Compound	Symmetry	Theory	net magnetisation [μB per formula unit]
Fe5Ir	P-62m	DFT (r2SCAN)	14.97